Simulation summary

We ran PBEsol on Mn3Pb (P63/mmc) and found that its unit cell volume (8 atoms) is 112.2 Å³. When Nb2Co (I4/mcm) is calculated with PBEsol, the unit cell volume (12 atoms) is 180.8 Å³. When W (P6/mmm) is calculated with r2SCAN, the unit cell volume (3 atoms) is 48.86 Å³. When SrAg2Au2 (I4/mmm, no. 139) is calculated with PBEsol, the unit cell volume (10 atoms) is 218.7 Å³. When Zn6P3BrCl2 (P31m) is calculated with PBE+D3(BJ), the unit cell volume (12 atoms) is 271.2 Å³. When cubic LaAlO3 (Pm-3m) is calculated with r2SCAN, the unit cell volume (5 atoms) is 54.16 Å³. When Y2BiPaO8 (P2/m, no. 10) is calculated with r2SCAN, the unit cell volume is 155.6 Å³ and the number of formula units Z is 1. We ran MACE-MPA-0 (machine-learned potential) on LiInTe2 (Fd-3m, no. 227) and found that its unit cell volume (Z = 16) is 1762 Å³. When Cs5AuCl4 (I4/mmm, no. 139) is calculated with PBEsol, the unit cell volume is 834.3 Å³ and the number of atoms in the cell is 20. When LaGaGeO5 (P-1, no. 2) is calculated with r2SCAN, the unit cell volume is 199.7 Å³, the number of formula units Z is 2 and the volume per atom is 12.48 Å³. We ran PET-OMat-S (machine-learned potential) on NiAs-type SnCu and found that its unit cell volume (Z = 2) is 77.63 Å³. When VRuRh6Ir (Fmm2) is calculated with r2SCAN, the unit cell volume is 491.4 Å³ and the number of formula units Z is 4.